Compound  Space group  Case  Functional  Remark  Result
rhombohedral Bi₂Ge₃Se₆  R3m  -  r2SCAN+rVV10  -  volume 25.7 Å³ per atom
cubic ordered Ga₀.₈₇₅Al₀.₁₂₅As  F4̄3m  Asᵢ center  HSE06 hybrid DFT  -  charge-state transition level (+1/0) referenced to the VBM 0.85 eV; charge-state transition level (+1/0) under the CBM 0.61 eV; charge-state transition level (0/−1) referenced to the VBM 0.97 eV; charge-state transition level (0/−1) under the CBM 0.49 eV
tetragonal Hf-Rh-Pd-Ag compound Hf₃Rh₂Pd₅Ag₁₀  P4/mmm  -  r2SCAN meta-GGA  -  heat of formation -0.41 eV per atom
GaN–amorphous Si₀.₇Ta₀.₃O₁.₈₄N₀.₂ interface  -  -  r2SCAN with hybrid band edges  a learned potential made the glass; this method failed a lab check: barrier for electrons  conduction band step from GaN to Si₀.₇Ta₀.₃O₁.₈₄N₀.₂ 2.35 eV